* monoclinic digallium tritelluride (Cc), Ga 2p3/2 core-level photoemission: HSE VBM-referenced binding energy (BE) 1114.28 eV
* orthorhombic SrV$_3$O$_7$ (strontium vanadium oxide) (Pnma), Sr 3d core-level photoemission, reference: strontium, in space group 225: r²SCAN VBM-referenced binding energy (BE) 133.26 eV, core-level shift -0.94 eV, core-level shift excluding final-state screening -2.80 eV, final-state screening contribution to the chemical shift 1.86 eV
* monoclinic Ga$_3$BN$_4$ (Cm), N 1s core-level photoemission, reference: TiN, in space group 225: r²SCAN VBM-referenced binding energy (BE) 396.09 eV, core-level shift -1.08 eV, core-level shift excluding final-state screening -2.11 eV, final-state screening contribution to the chemical shift 1.03 eV
* orthorhombic strontium pyroniobate (Cmcm), Sr 3d5/2 core-level photoemission: HSE VBM-referenced binding energy (BE) 129.63 eV
* ZnTa2O6 (P42/mnm), Ta 4f core level, reference: tantalum, in space group 229: r²SCAN VBM-referenced binding energy (BE) 23.85 eV, core-level shift 2.25 eV, core-level shift excluding final-state screening 0.54 eV, final-state screening contribution to the chemical shift 1.71 eV
* Bi2Si3O9 (P63/m), O 1s core level, reference: IrO2, in space group 136: r²SCAN VBM-referenced binding energy (BE) 529.21 eV, core-level shift -0.79 eV, core-level shift excluding final-state screening -3.14 eV, final-state screening contribution to the chemical shift 2.35 eV
* tetragonal yttrium orthovanadate (I4$_1$/amd), Y 3d core-level photoemission, reference: yttrium, in space group 194: r²SCAN VBM-referenced binding energy (BE) 155.05 eV, core-level shift -0.75 eV, core-level shift excluding final-state screening -3.20 eV, final-state screening contribution to the chemical shift 2.45 eV
* fergusonite lanthanum niobate, O 1s core-level photoemission, reference: IrO2, in space group 136: r²SCAN VBM-referenced binding energy (BE) 527.66 eV, core-level shift -2.34 eV, core-level shift excluding final-state screening -3.66 eV, final-state screening contribution to the chemical shift 1.33 eV